| formula | symmetry | system | functional | result |
|---|---|---|---|---|
| BiLiCs2 | P63/mmc, No. 194 | temperature: 600, bands: hse06, carriers: holes, doping: 19 | AMSET without the carriers' screening of phonons (r2SCAN's bands fitted to HSE06's, with spin-orbit coupling) | mobility of holes at 600 K by AMSET 9 cm²/(V s); mobility of holes at 600 K by AMSET along the second-best axis 12 cm²/(V s); share of polar phonons in the pure crystal's scattering of holes at 600 K 97 %; rate at which polar phonons scatter holes in the pure crystal at 600 K 236.0 per ps; mobility with 10¹⁹ holes per cm³ at 600 K by AMSET 8 cm²/(V s); conductivity with 10¹⁹ holes per cm³ at 600 K by AMSET 14 S/cm |
| sodium monophosphide | P212121, No. 19 | - | AMSET without the carriers' screening of phonons (r2SCAN's bands fitted to HSE06's, with spin-orbit coupling) | mobility of holes at 600 K by AMSET 5 cm²/(V s); peak power factor with holes at 600 K by AMSET 3.1 μW/(cm K²); Seebeck coefficient with 10¹⁹ holes per cm³ at 600 K by AMSET 406 μV/K; peak figure of merit with holes at 600 K for an assumed lattice 0.17; mobility of holes at 600 K by AMSET along the second-best axis 5 cm²/(V s); rate at which polar phonons scatter holes in the pure crystal at 600 K 366.0 per ps |